| Compound | Symmetry | Case | Functional | Remark | ω_max(Γ) [1/cm] |
|---|---|---|---|---|---|
| indium bismuthide (InBi) | P4/nmm, No. 129 | - | DFT (r2SCAN) | doubtful: it relaxed to a cell whose proportions differ from the given one's by over 8%; without LO-TO splitting | 134 |
| CuCd(AsO4)(OH) | Pnma | - | DFT (r2SCAN) | without LO-TO splitting | 3198 |
| InB₃N₂As₂ | Amm2, No. 38 | - | MACE-MPA-0 (machine-learned potential) | without LO-TO splitting | 976 |
| Cs₃Tb₂Br₉ | R3̄c, No. 167 | - | r²SCAN+rVV10 | without LO-TO splitting | 198 |
| Ag₅Al | P4/mmm, No. 123 | pressure: 3 GPa | EAM (force field) | without LO-TO splitting | 264 |
| TaIr₅ | Cmmm, No. 65 | biaxial ε_∥ = +0.75%, (001) plane | hybrid DFT (HSE06) | without LO-TO splitting | 214 |
| RuPt₂CoGe₂ | P6̄m2, No. 187 | - | DFT (r2SCAN) | without LO-TO splitting | 281 |
| Ba₂Ag₅LaSe₅S | Cm, No. 8 | biaxial ε_∥ = -1%, (010) plane | DFT (PBEsol) | without LO-TO splitting | 237 |